DFT results

AgZn3 (No. 59) by r2SCAN meta-GGA -> volume 14.8 Å³/atom
Hg3In3As2PSe3 (No. 8), +4.5% biaxial strain in the (010) plane by AM05 -> volume 30.2 Å³/atom
Sc6IrO12 (R-3) by r2SCAN meta-GGA -> volume 11.3 Å³/atom
Sc4MnPd2Zn (R-3m) by DFT (PBEsol) -> volume 16.9 Å³/atom
Ca2Au8Sn (No. 12) by r2SCAN meta-GGA -> volume 20.5 Å³/atom
Y3PdAg2 (P4/mmm), at 0.5 GPa by HSE06 hybrid DFT -> volume 23.2 Å³/atom
Cs2NpNb3O12 (No. 166) by r2SCAN meta-GGA -> volume 16.6 Å³/atom
ZnIn2GeN4 (No. 31) by r2SCAN meta-GGA -> volume 13.4 Å³/atom
AuCu8 (No. 139) by r2SCAN meta-GGA -> volume 12.2 Å³/atom
MnAs2O7 (No. 4) by r2SCAN+U -> volume 13.1 Å³/atom
Ga2STe2 (No. 9) by r2SCAN meta-GGA -> volume 29.3 Å³/atom
WMnB2 (No. 38) by r2SCAN meta-GGA -> volume 9.6 Å³/atom